Calculated properties

* TiNiB₆N₆F₆ (space group P-3, #147): r2SCAN+rVV10 volume 10.2 Å^3/atom
* GaInK₂S₄ (space group I-4, #82): DFT (PBEsol) heat of formation -0.98 eV per atom
* I4/mcm Hf2Ge(211) on Fm-3m CaO(100): r2SCAN+rVV10 with HSE06 band edges (remark: this method failed a lab check: a barrier's change between two metals on one substrate) electron injection barrier 1.07 eV, hole injection barrier 4.24 eV
* ZrMnTlF₇ (space group Cmcm, #63): r2SCAN+U elastic stiffness C11 152 GPa, elastic stiffness C12 45.3 GPa, elastic stiffness C13 34.0 GPa, elastic stiffness C22 95.1 GPa, elastic stiffness C23 37.1 GPa, elastic stiffness C33 163 GPa
* InZrF5 (space group P21/c): r2SCAN meta-GGA mean onsite force constant of the indium atoms 28 N/m, mean onsite force constant of the zirconium atoms 422 N/m, mean onsite force constant of the fluorine atoms 114 N/m
* LaHgPO (space group P4/nmm): HSE06 hybrid DFT Debye temperature (elastic) 243.3 K
* Hg₂Mg₂Se₃Te (space group R3m, #160), biaxial ε∥ = +1%, (11-20) plane: DFT (PBEsol) softest optical mode frequency at q = 0 (negative if unstable) 18.74 cm⁻¹
* Bi2SeSI2 (space group Pm): r2SCAN+rVV10 in-plane electron effective mass 0.22 m0, density-of-states mass of conduction electrons 0.38 m0, CB effective density of states at 300 K 5.9e+18 per cm³, ΔE to next CB 0.71 eV, effective mass (holes) 1.5 m0, in-plane hole effective mass 1.5 m0
* AuZnF₅ (space group P-1, #2): r2SCAN + spin-orbit coupling valence-band spin-splitting energy 0.00 meV, VB spin-splitting coefficient α 0.00 eV Å, spin splitting of the conduction band 0.00 meV, spin-splitting coefficient αCB 0.00 eV Å
* MgCd3O4 (space group P-43m): r2SCAN meta-GGA bulk modulus B 111 GPa
* PtAgLi₂F₈ (space group Cmmm, #65): r2SCAN meta-GGA E_hull 40 meV per atom, cohesive energy Ec 3.62 eV per atom, density 5.40 g/cm3, formation energy E_f calculated with spin–orbit coupling (SOC) -2.068 eV per atom
* Pt2Al3Si (space group Pmma): r2SCAN meta-GGA heat of formation -0.89 eV per atom
* C₁₀H₁₀N₂O₈S₂Zn (space group P-1, #2): r2SCAN+rVV10 E_hull 193 meV per atom, cohesive energy Ec 4.84 eV per atom, density 2.10 g/cm3
* InZn₂Sr (space group F-43m, #216), keeping the SrMg₂In lattice: HSE06 hybrid DFT softest optical mode frequency at q = 0 (negative if unstable) 38.99 cm⁻¹
* Ca₂SrBaO₈ (space group C2/m, #12): r2SCAN meta-GGA direction-averaged optical dielectric constant 3.277, n∞ (orientational average) 1.810
* Cu₂CaO₄ (space group I4₁/amd, #141): r2SCAN meta-GGA E_hull 138 meV per atom, cohesive energy Ec 4.40 eV per atom, density 4.20 g/cm3